Calculated properties

At the r2SCAN+rVV10 level, cubic PdGa(111)/trigonal platinum disulfide (0001) shows a shortest distance across of 2.38 Å and an interface dipole of -0.52 eV.
According to r2SCAN with HSE06 band edges, a Li-for-Sr substitution in monoclinic Sr$_2$Ti$_3$O$_8$ (C2/m) has a unpaired electrons (charge +2) of 1, a unpaired electrons (charge +1) of 0.00 and a unpaired electrons (charge -1) of 0.00.
According to HSE, monoclinic In$_3$BN$_3$P (Cm) has a calculated band gap of 0.00 eV.
At the r²SCAN level, Rh2Bi3 (R-3c) shows a plasma frequency of 2.55 eV, a rms Fermi velocity of 3.07 ×10⁵ m/s, a resistivity times mean free path of 26.6 ×10⁻¹⁶ Ω m², a lowest plasma frequency of 2.17 eV, a highest plasma frequency of 2.73 eV and a resistivity times mean free path along best axis of 23.9 ×10⁻¹⁶ Ω m².
According to r²SCAN, trigonal Y$_3$NiRh$_2$ (P-3m1) has a shear modulus of 38.6 GPa, a Young's modulus of 103 GPa, a Poisson ratio of 0.34, a density of 7.45 g/cm³ and a hydrostatic bulk modulus of 105 GPa.
According to optPBE-vdW, the (110) surface of cubic La$_2$AuGe (Fm-3m) (t$_{film}$ = 5.3 Å) (remark: doubtful) has a density of states within about 0.2 eV of the Fermi level of 1.188 states/eV per atom.
At the r²SCAN level, monoclinic BaLa$_2$TeO$_7$ (P2$_1$/c) shows a mean electron mass of 0.87 electron masses.
At the r²SCAN level, tetragonal BaNi$_2$Bi$_2$ (I4/mmm) shows a wavelength (dip in reflectance) of 480 nm and a reflectance (dip in reflectance) of 32 %.
At the r2SCAN+rVV10 shifted to the HSE06 gap level, monoclinic HgPoI (C2/m) shows a refractive index at long wavelengths of 3.20, an electronic permittivity of 10.2, a refractive index at 589 nm of 3.56, a birefringence at long wavelengths of 0.709, a birefringence at 589 nm of 1.201 and an onset of direct absorption at 1 per μm of 1.03 eV.
According to r²SCAN, the (31-3) surface of monoclinic SnNb$_5$Se$_8$ (C2/m) (outermost layer Nb (out of NbSe$_2$), subsurface Se, Se, 2 Se (out of NbSe$_2$) and SnNb$_3$) has an outer atoms move out from slab middle (Nb) of -0.38 Å.
At the r²SCAN level, monoclinic ZrVAs (P2$_1$/m) shows a states at the Fermi level per eV per atom of its element (Zr 4d) of 0.27, a states at the Fermi level per eV per atom of its element (V 3d) of 0.34, a states at the Fermi level per eV per atom of its element (As 4s) of 0.005 and a states at the Fermi level per eV per atom of its element (As 4p) of 0.038.
According to GGA-PBEsol, CoPd2Cu3Sn6 (P3m1) has an energy of formation of -0.23 eV per atom.
At the r²SCAN level, tetragonal Gd$_2$Hg (I4/mmm) shows a mean energy of a set of vacancies of 1.67 eV.
According to r²SCAN, the (111) surface of cubic Fe$_3$Ir (Fm-3m) (outermost layer Fe, subsurface Ir) has a work function of 4.29 eV.
According to r²SCAN, Ni2Pt (I41/amd) has a log moment slope with log volume of 0.63 and a hydrostatic bulk modulus of 228 GPa.
At the r2SCAN+U level, triclinic Rb$_2$PaNp$_3$O$_{12}$ (P-1) shows a mean Bader charge (Rb) of 0.92 e, a mean Bader charge (Pa) of 2.99 e, a mean Bader charge (Np) of 2.83 e and a mean Bader charge (O) of -1.11 e.
According to HSE, RbK₂AlF₆ (P2₁/c) has a calculated least direct gap of 8.76 eV and a calculated band gap with spin-orbit coupling of 8.65 eV.
At the r2SCAN+SOC level, mobile holes (h⁺) in triclinic Ba(AsF$_6$)$_2$ (P1) (remark: The holes are so heavy that they may hop rather than move in bands, which the calculation assumes) shows a highest power factor over relaxation time (300 K) of 2.9 ×10¹⁰ W/(m K² s), a highest power factor over relaxation time (600 K) of 2.3 ×10¹⁰ W/(m K² s) and a highest power factor over relaxation time (900 K) of 2.0 ×10¹⁰ W/(m K² s).
According to HSE, Rb2PdF5 (P4/mmm) (-2.4% biaxial strain in the (100) plane) has a volume of 19.4 Å³ per atom.
According to r2SCAN+rVV10, monoclinic TaNb$_2$Te$_6$ (C2/m) has an exfoliation energy of 23.8 meV/Å², an exfoliation energy of 94 meV/atom, a layer states at Fermi level of 0.40 per eV per atom, a layer work function of 4.68 eV and a layer net moment of 1.39 μB per formula unit.
At the r²SCAN level, hexagonal Sr$_2$IrGa$_3$ (P6$_3$/mmc) shows a calculated band gap of 0.00 eV.
According to r²SCAN, orthorhombic BaIr$_2$Zn$_3$ (Cmcm) has an elastic constant (C11) of 119 GPa, an elastic constant (C12) of 65.1 GPa, an elastic constant (C13) of 60.2 GPa, an elastic constant (C22) of 152 GPa, an elastic constant (C23) of 104 GPa and an elastic constant (C33) of 155 GPa.
According to HSE, tetragonal Rb$_3$Mn$_2$Br$_7$ (I4/mmm) has an electronic permittivity of 3.14, a refractive index of 1.77, a birefringence of 0.030, a reflectance below the gap of 0.077 and an electronic polarisability of 38.5 Å³ per formula unit.
According to r²SCAN, orthorhombic ErCrB$_4$ (Pbam) has a field gradient Vzz (Cr) of 2.29 ×10²¹ V/m², a field gradient's asymmetry (Cr) of 0.64, a quadrupole coupling size (Cr) of 8.32 MHz and a highest NQR line (Cr) of 4.43 MHz.